Computed values

At the r2SCAN meta-GGA level, the (102) surface of Be2GeSiN4 [I-4] (remark: may be polar) shows a surface energy of 2.66 J/m².
At the r2SCAN meta-GGA level, a (111) slab of monoclinic In4ZnHg3Cs4Te12 [No. 15] shows a surface energy of 0.26 J/m².
At the r2SCAN meta-GGA level, the (110) surface of Zr5Al3 [I4/mcm] shows a surface energy of 1.81 J/m².
At the r2SCAN meta-GGA level, a (110) slab of tetragonal ordered PtSe0.2S0.8 [No. 84] shows a surface energy of 1.21 J/m².
At the r2SCAN meta-GGA level, a (10-2) slab of monoclinic Ni2TcNb5B6 [No. 8] (no spin) shows a surface energy of 3.42 J/m².
At the PET-OMAD-S (machine-learned potential) level, a (100) slab of tetragonal VCs2OF5 [No. 107] (9.3 Å film) shows a surface energy of 0.12 J/m².
According to SevenNet-0 (machine-learned potential), the (010) surface of Y5TeSe5 [C2/m] (8.6 Å film) has a surface energy of 0.31 J/m².
According to r2SCAN meta-GGA, a (012) slab of orthorhombic RuTcB4 [No. 59] has a surface energy of 3.24 J/m².
At the r2SCAN meta-GGA level, a (20-1) slab of monoclinic NdTl5S4 [No. 12] shows a surface energy of 0.13 J/m².
At the r2SCAN meta-GGA level, a (21-30) slab of 2H-AlP (outermost layer AlP, subsurface AlP) shows a surface energy of 0.96 J/m².
According to r2SCAN meta-GGA, a (301) slab of tetragonal LiLuN4O12 [No. 82] has a surface energy of 0.08 J/m².
According to DFT (PBEsol), a (001) slab of tetragonal Mg4Sr [No. 87] (10.6 Å film) has a surface energy of 0.61 J/m².
At the r2SCAN meta-GGA level, a (001) slab of tetragonal GdBa2O3F [No. 129] shows a surface energy of 0.43 J/m².
According to r2SCAN meta-GGA, a (01-11) slab of trigonal MgYLiN2 [No. 156] (remark: may be polar) has a surface energy of 1.23 J/m².
According to r2SCAN meta-GGA, a (20-21) slab of hexagonal Ga2Ag3Na [No. 191] has a surface energy of 0.75 J/m².
At the HSE06 hybrid DFT level, the (010) surface of Ba2Sr3Pd [Immm] (11.9 Å film) (remark: doubtful: it includes the strain energy of another functional's geometry) shows a surface energy of 0.35 J/m².
According to DFT (PBEsol), a (110) slab of monoclinic Sn3Ba2O8 [No. 12] (17.1 Å film) has a surface energy of 0.80 J/m².
According to r2SCAN meta-GGA, a (20-1) slab of monoclinic V2InO6 [No. 12] (remark: perhaps lowered by a distortion) has a surface energy of 0.85 J/m².
According to DFT (PBEsol), the (100) surface of TaCo3 [I4/mmm] (7.2 Å film) has a surface energy of 3.20 J/m².
At the r2SCAN+rVV10 level, the (100) surface of rock-salt NaBr [Fm-3m] (ending in NaBr over NaBr) shows a surface energy of 0.24 J/m². When NaBr (Fm-3m) is measured, the surface energy is 0.178 J/m² ((001) face, extrapolated to 0 K, cleavage or contact angle).
According to r2SCAN+rVV10, a (102) slab of triclinic C16H12NiO12 [No. 2] (outermost layer H, subsurface half a layer of H, O, O and CO2) has a surface energy of 0.22 J/m².
At the r2SCAN meta-GGA level, a (114) slab of tetragonal In4Rb [No. 139] shows a surface energy of 0.50 J/m².
At the r2SCAN+rVV10 level, a (210) slab of monoclinic Bi5Sn2Ba4 [No. 10] shows a surface energy of 0.52 J/m².
According to r2SCAN meta-GGA, a (021) slab of monoclinic Al2ZnSiN4 [No. 8] has a surface energy of 2.56 J/m².
According to r2SCAN+rVV10, a (110) slab of monoclinic CdAg2SiO4 [No. 7] (remark: may be polar) has a surface energy of 0.84 J/m².
At the r2SCAN meta-GGA level, a (112) slab of tetragonal Sn3In4Hg2 [No. 139] (remark: perhaps lowered by a distortion) shows a surface energy of 0.24 J/m².
According to r2SCAN meta-GGA, a (131) slab of orthorhombic MoNaO3 [No. 63] has a surface energy of 0.73 J/m².
According to r2SCAN meta-GGA, a (010) slab of triclinic TiHf7Th14O44 [No. 1] has a surface energy of 1.33 J/m².
At the r2SCAN meta-GGA level, a (011) slab of monoclinic TaAgSr2O6 [No. 11] shows a surface energy of 1.18 J/m².
According to r2SCAN meta-GGA, a (100) slab of rock salt ZrC has a surface energy of 1.71 J/m². Measurements on ZrC (Fm-3m) find a mean surface energy of 0.9 J/m².
According to r2SCAN meta-GGA, the (10-10) surface of MgLa3Zn4 [R-3m] (7.3 Å film) has a surface energy of 0.98 J/m².
At the r2SCAN meta-GGA level, a (10-10) slab of trigonal PtRb2C2 [No. 164] shows a surface energy of 0.25 J/m².